Calculated properties

When electrons in TaVO5 (space group P4/n) is calculated with HSE06 with spin–orbit coupling, the (PF/τ)_max (300 K) is 11 ×10¹⁰ W/(m K² s), the (PF/τ)_max (600 K) is 26 ×10¹⁰ W/(m K² s) and the (PF/τ)_max (900 K) is 40 ×10¹⁰ W/(m K² s).
We ran HSE06 with spin–orbit coupling on conduction electrons in orthorhombic Ca2BN2Cl (space group Pnma, No. 62) and found that its (PF/τ)_max (300 K) is 2.7 ×10¹⁰ W/(m K² s) and its (PF/τ)_max (600 K) is 7.7 ×10¹⁰ W/(m K² s).
We ran r2SCAN with spin–orbit coupling on conduction electrons in hexagonal SnHgYb (space group P63mc, No. 186) (remark: The undoped crystal's own electrons and holes change the coefficient by 10 μV/K or more up to 10²¹ per cm³ at 300 K, up to 10²¹ at 600 K and up to 10²¹ at 900 K, and the second set's often at heavier doping and lower temperature too. Those values hang on the overlap, and on giving electrons and holes the same relaxation time. r2SCAN can close a real gap) and found that its (PF/τ)_max (300 K) is 21 ×10¹⁰ W/(m K² s), its (PF/τ)_max (600 K) is 56 ×10¹⁰ W/(m K² s) and its (PF/τ)_max (900 K) is 88 ×10¹⁰ W/(m K² s).
We ran HSE06 with spin–orbit coupling on holes in LaScO2S (space group P4mm) and found that its (PF/τ)_max (300 K) is 8.6 ×10¹⁰ W/(m K² s), its (PF/τ)_max (600 K) is 26 ×10¹⁰ W/(m K² s) and its (PF/τ)_max (900 K) is 43 ×10¹⁰ W/(m K² s).